Computed values

With r²SCAN, we obtain for YScCu2 (space group P4/mmm) a partial DOS of Y 4d states at EF per eV and Y atom of 0.69, a partial DOS of Sc 3d states at EF per eV and Sc atom of 0.79 and a partial DOS of Cu 3d states at EF per eV and Cu atom of 0.095. Calculations on orthorhombic SnSCNF (space group Pnma) with r2SCAN+rVV10 yield a tin electric field gradient (Vzz) of -20.0 ×10²¹ V/m², a η of the EFG at Sn of 0.25, a carbon electric field gradient (Vzz) of -3.35 ×10²¹ V/m², a η of the EFG at C of 0.04, a nitrogen electric field gradient (Vzz) of -1.72 ×10²¹ V/m² and a η of the EFG at N of 0.19. Calculations on tetragonal PdIrRh4 (space group P4/mmm) with r²SCAN yield an interband imaginary permittivity ε″ at 3 eV of 14 and an interband imaginary permittivity ε″ at 5 eV of 4.0. With r2SCAN+rVV10 with HSE06 band edges, we obtain for cubic BaSnO3 (110) with a cubic KZnF3 (100) overlayer, lattice match 3 a VBO (KZnF3 − BaSnO3) of -1.47 eV and a CBO (KZnF3 − BaSnO3) of 2.32 eV. Calculations on tetragonal AlGa5Y2 (space group I4/mmm) with r²SCAN yield a partial DOS of Y 4d states at EF per eV and Y atom of 0.50, a partial DOS of Ga 4s states at EF per eV and Ga atom of 0.11, a partial DOS of Ga 4p states at EF per eV and Ga atom of 0.27 and a partial DOS of Al 3p states at EF per eV and Al atom of 0.25. With r2SCAN+rVV10, we obtain for the (0001) face of rhombohedral Ga3Bi5Cl12 (space group R-3c) (Bi termination above 3 Cl, from the bulk band edges) a surface electron affinity of 4.54 eV. Calculations on CdI2-type zirconium ditelluride with r2SCAN+rVV10 yield an interband imaginary permittivity ε″ at 3 eV of 5.8 and an interband imaginary permittivity ε″ at 5 eV of 9.3. Calculations on tetragonal InAu4Ag3Ba2 (space group P-4m2) with r²SCAN yield a density of states at the Fermi level with spin-orbit coupling of 0.33 per eV per atom. Calculations on Sc5SbSe4 (space group Immm) with r²SCAN yield a density of states at the Fermi level with spin-orbit coupling of 0.57 per eV per atom. Calculations on holes in the valence band of monoclinic Ga2CaBa2As4 (space group C2/m) with HSE06+SOC yield a thermopower at 900 K for a doping level of 1e+18 cm⁻³ of -122 uV/K, a thermopower at 900 K for a doping level of 1e+19 cm⁻³ of 147 uV/K, a thermopower at 900 K for a doping level of 1e+20 cm⁻³ of 304 uV/K and a thermopower at 900 K for a doping level of 1e+21 cm⁻³ of 122 uV/K. With TPSS, we obtain for Ti2InSi (space group P4/mmm) a V/N of 16.4 Å³/atom. Calculations on Bi4As3Se (space group Pm) with GGA-PBEsol yield an a of 7.253 Å, a unit-cell parameter b of 4.165 Å, a c-axis lattice parameter of 7.555 Å, a mass density of 8.748 g/cm³, an average nearest-neighbor distance of 2.863 Å and a lattice angle β of the conventional cell of 108.6 deg. With r²SCAN, we obtain for Ni5Cu2Zn2 (space group C2/m) a second-order elastic constant C11 of 232 GPa, a second-order elastic constant C12 of 150 GPa, a second-order elastic constant C13 of 162 GPa, a second-order elastic constant C22 of 226 GPa, a second-order elastic constant C23 of 159 GPa and a second-order elastic constant C33 of 225 GPa. With HSE, we obtain for triclinic C13H14OS (space group P-1) a calculated minimum direct band gap of 2.97 eV and a calculated band gap including spin-orbit coupling of 2.88 eV. Calculations on MgS (space group R3m) (at 600 K) with r²SCAN yield an ω at 50% κph accumulation of 96 cm^-1 and an ω at 90% κph accumulation of 189 cm^-1. Calculations on holes in the valence band of hexagonal NiZr2P2 (space group P63/mmc) with HSE06+SOC yield a thermopower at room temperature for a doping level of 1e+18 cm⁻³ of -7 uV/K, a thermopower at room temperature for a doping level of 1e+20 cm⁻³ of -5 uV/K and a thermopower at room temperature for a doping level of 1e+21 cm⁻³ of 0 uV/K. With r²SCAN, we obtain for orthorhombic PuInNa2F8 (space group Pmmm) a distance to the convex hull of 35 meV per atom, a cohesive energy of 4.55 eV/atom, a mass density of 5.84 g/cm³ and a formation energy with SOC of -3.304 eV/atom. Calculations on CoIn2 (space group P4/mmm) with PBEsol+DMFT yield a largest paramagnetic-state d-shell local moment at long times of 0.221 μB, a largest instantaneous d-shell moment m_inst of 1.403 μB and a quasiparticle mass enhancement factor m*/mb of 1.408. With r²SCAN, we obtain for hexagonal Sc4SeS3 (space group P63/mmc) a superconducting gap parameter Δ of 0.029 meV, a λL of 79 nm, a coherence length ξ of 2100 nm, a phonon-enhanced Sommerfeld coefficient of 10 mJ/(K² mol of formula units), a total DOS at the Fermi level (both spins) of 0.39 per eV per atom and a ħΩ_p of 2.9 eV. With r²SCAN, we obtain for eta-Ni3Ti (space group P63/mmc) an averaged Ti self-IFC of 157 N/m and an averaged Ni self-IFC of 159 N/m. Calculations on orthorhombic HfNd2S5 (space group Pnma) with r²SCAN (remark: 4f levels left out) yield a distance to the convex hull of 0.0 meV per atom, a mass density of 6.08 g/cm³ and a formation energy with SOC of -2.188 eV/atom. With r²SCAN, we obtain for Ti5NbC6 (space group C2/m) a partial DOS of Ti 3d states at EF per eV and Ti atom of 0.23, a partial DOS of Nb 4d states at EF per eV and Nb atom of 0.26 and a partial DOS of C 2p states at EF per eV and C atom of 0.14. Calculations on the (10-11) face of rhombohedral AlGaAg2Y4 (space group R-3m) (a half layer of Al termination above Y) with r²SCAN yield a work function of 3.38 eV. Calculations on cubic NbBaO3 (ε_biax = +2% in the (110) plane) with r²SCAN yield a mass density of 6.548 g/cm³, an average nearest-neighbor distance of 2.221 Å, a d_min(Nb–first shell) of 2.054 Å, a first-shell Nb bond distance (max.) of 2.091 Å and an ε⊥ (normal to the (110) plane) of -1.578 %.